Calculated properties

Q: What does PET-MAD-S 1.6 (machine-learned potential) give for Y6Pd3In22Sn2 [P2, monoclinic] (middle pair)?
A: The interaction energy of the pair (negative for attraction) is 0.219 eV.

Task: estimate the DFT (r2SCAN) result for Rb2K4Tl2SeCl7 [P1, triclinic] (far pair).
Answer: interaction energy of the pair (negative for attraction) -1.659 eV

Task: estimate the PET-OMat-S (machine-learned potential) result for Zr9Mo3PdRh5 [P-31m, trigonal] (close pair).
Answer: interaction energy of the pair (negative for attraction) 0.001 eV

Q: What does DFT (PBEsol) give for ordered Hf4.5Zr6.5TaN12 [P31m, trigonal] (close pair) (remark: doubtful)?
A: The interaction energy of the pair (negative for attraction) is 0.084 eV.

Task: estimate the DFT (PBEsol) result for LaY5Ta2O14 [P1, triclinic] (close pair) (remark: doubtful: the reference from which the result counts may be unsound).
Answer: interaction energy of the pair (negative for attraction) 0.584 eV